Calculated properties

Cs3NaNb4O12 (space group Im-3m) by r2SCAN+rVV10 => unit cell volume 539.6 Å³, number of atoms in the cell 40
Ti<sub>4</sub>Si<sub>2</sub>C<sub>3</sub> (space group P-3m1) by r2SCAN => unit cell volume 108.0 Å³, number of formula units Z 1
SnLaGe (space group Cmcm) by r2SCAN => unit cell volume (Z = 4) 330.6 Å³
Ag<sub>8</sub>Sb (space group I4/mmm) by r2SCAN => unit cell volume 326.9 Å³, number of atoms in the cell 18, volume per atom 18.16 Å³
LiCs<sub>2</sub>AsO<sub>4</sub> (space group Cmc2<sub>1</sub>) by r2SCAN => unit cell volume 601.3 Å³, number of atoms in the cell 32
Sn4ZnO5 (space group R-3m) by PBEsol => unit cell volume (hexagonal axes) 434.1 Å³, number of atoms in the cell 30
Pb2BiVO6 (space group Pmm2) by PBE => unit cell volume 173.0 Å³, number of formula units Z 1
RhBaPO<sub>6</sub> (space group P312) by PBEsol => unit cell volume (9 atoms) 119.5 Å³
AlCu<sub>2</sub>YGe (space group I4mm) by r2SCAN => unit cell volume (10 atoms) 168.9 Å³
Re<sub>2</sub>Ta<sub>2</sub>S<sub>5</sub>Te<sub>3</sub> (space group P3m1) by rev-vdW-DF2 => unit cell volume 245.8 Å³, number of formula units Z 1
Y2CrCo3 (space group R-3m) by PBEsol => unit cell volume (hexagonal axes, Z = 3) 265.3 Å³
GaAu<sub>2</sub>Y<sub>3</sub>Mg<sub>3</sub> (space group P-62m) by MACE-MPA-0 (machine-learned potential) => unit cell volume 208.1 Å³, number of atoms in the cell 9
ZrOTe (space group P4/nmm) by OFR2 => unit cell volume 119.0 Å³, number of atoms in the cell 6
Zn<sub>3</sub>LiRbO<sub>4</sub> (space group Cm) by r2SCAN => unit cell volume 227.0 Å³, number of formula units Z 2
Al<sub>2</sub>Pd (space group Fm-3m) by r2SCAN => unit cell volume (Z = 4) 205.6 Å³
In<sub>2</sub>AuAgTe<sub>4</sub> (space group I-4) by r2SCAN => unit cell volume 538.3 Å³, number of formula units Z 2
ordered PbTe<sub>0.25</sub>S<sub>0.75</sub> (space group Pm-3m) by PBE => unit cell volume 235.8 Å³, number of atoms in the cell 8
Al<sub>6</sub>Mg<sub>19</sub>O<sub>28</sub> (space group R-3m) by r2SCANh => unit cell volume (hexagonal axes, Z = 3) 1469 Å³
InBTeF<sub>4</sub> (space group F-43m) by SevenNet-l3i5 (machine-learned potential) => unit cell volume (Z = 4) 509.2 Å³
Hf<sub>3</sub>ScNi<sub>3</sub>TlTe<sub>8</sub> (space group Cm) by r2SCAN => unit cell volume (Z = 2) 1020 Å³, volume per atom 31.89 Å³
Sb<sub>2</sub>AlP<sub>2</sub>As (space group I-4m2) by PBEsol => unit cell volume 308.3 Å³, number of formula units Z 2, volume per atom 25.69 Å³
Nb<sub>15</sub>K<sub>4</sub>O<sub>24</sub> (space group C2/m) by r2SCAN => unit cell volume 1125 Å³, number of atoms in the cell 86
Ti<sub>3</sub>HfMg<sub>2</sub>O<sub>10</sub> (space group Cm) by SevenNet-0 (machine-learned potential) => unit cell volume 388.9 Å³, number of atoms in the cell 32, volume per atom 12.15 Å³
PbS<sub>2</sub> (lead(IV) sulfide) (space group P4/nmm) by r2SCAN => unit cell volume 135.8 Å³, number of formula units Z 2